Computed values

At the DFT (r2SCAN) level, EuAl2CmO6 (Imm2) shows a Eu-projected spin moment magnitude from a calculation with spin-orbit coupling of 6.03 Bohr magnetons, an abs(ms) on Cm (SOC) of 6.16 Bohr magnetons and a net spin magnetic moment including spin–orbit interaction of 12.80 μB per formula unit.

According to DFT (r2SCAN), CoHf5Sn3 (P63/mcm, No. 193) has a Co-projected spin moment magnitude from a calculation with spin-orbit coupling of 1.31 Bohr magnetons and a net spin magnetic moment including spin–orbit interaction of 0.58 μB per formula unit.